{"formula": "La4Mg3Ga", "sg": "R-3m", "xc": "GGA-PBEsol", "lowest ω_opt(Γ) (< 0 if imaginary) [cm⁻¹]": 65.90}
{"formula": "Pb4GeSn3", "sg": "P-43m", "xc": "HSE06 hybrid DFT", "lowest ω_opt(Γ) (< 0 if imaginary) [cm⁻¹]": 24.21}
{"formula": "CsNaTe", "sg": "No. 187", "xc": "PET-OMAD-S (machine-learned potential)", "lowest ω_opt(Γ) (< 0 if imaginary) [cm⁻¹]": 44.27}
{"formula": "ordered AgTe0.25S1.75", "sg": "No. 1", "case": "+2.4% biaxial strain in the (001) plane", "xc": "r2SCAN meta-GGA", "lowest ω_opt(Γ) (< 0 if imaginary) [cm⁻¹]": 22.56, "orientationally averaged electronic relative permittivity ε_r,∞": 7.056, "n_∞ (orientational average)": 2.656}
{"formula": "SrAsPN4", "sg": "Cc", "xc": "GGA-PBEsol", "lowest ω_opt(Γ) (< 0 if imaginary) [cm⁻¹]": 95.81, "orientationally averaged electronic relative permittivity ε_r,∞": 4.908, "n_∞ (orientational average)": 2.215}
{"formula": "Pb2Sn2HgS5", "sg": "No. 8", "case": "+1.5% biaxial strain in the (010) plane", "xc": "HSE06 hybrid DFT", "lowest ω_opt(Γ) (< 0 if imaginary) [cm⁻¹]": 22.78}
{"formula": "Sc2RuMg", "sg": "No. 123", "case": "at 1.5 GPa", "xc": "PET-OMat-S (machine-learned potential)", "lowest ω_opt(Γ) (< 0 if imaginary) [cm⁻¹]": 136.3}
{"formula": "Ni3Si", "sg": "Pm-3m", "case": "+2.25% shear strain between [110] and [001]", "xc": "r2SCAN meta-GGA", "lowest ω_opt(Γ) (< 0 if imaginary) [cm⁻¹]": 206.6}
{"formula": "α-MoB", "xc": "HSE06 hybrid DFT", "lowest ω_opt(Γ) (< 0 if imaginary) [cm⁻¹]": 168.7}
{"formula": "ordered Ta0.25Nb0.75", "sg": "No. 129", "xc": "GGA-PBEsol", "lowest ω_opt(Γ) (< 0 if imaginary) [cm⁻¹]": 22.13, "phonon-limited basal-plane resistivity at 300 K [micro-ohm cm]": 18.36, "phonon-limited resistivity along the c axis at 300 K [micro-ohm cm]": 19.65, "λ": 1.204, "electron mean free path at 300 K [nm]": 2.616}
{"formula": "PbAgTeF", "sg": "No. 129", "xc": "GGA-PBEsol", "lowest ω_opt(Γ) (< 0 if imaginary) [cm⁻¹]": 38.67, "orientationally averaged electronic relative permittivity ε_r,∞": 12.83, "n_∞ (orientational average)": 3.582}
{"formula": "TaNb2Au6", "sg": "No. 166", "case": "at 2 GPa", "xc": "r2SCAN meta-GGA", "lowest ω_opt(Γ) (< 0 if imaginary) [cm⁻¹]": 52.30}